Calculated properties

Ge2SSe (P4/mmm, tetragonal)
functional: DFT (LDA)
unit cell volume: 79.28 Å³
number of atoms in the cell: 4

dhcp aluminum
functional: DFT-PBE
unit cell volume (4 atoms): 65.92 Å³
volume per atom: 16.48 Å³

Zr4GeO10 (R-3m)
functional: rigid-ion Morse (force field)
unit cell volume (hexagonal axes, Z = 3): 478.6 Å³

tau-boride Hf2Ni21B6
functional: DFT-r2SCAN
unit cell volume (Z = 4): 1151 Å³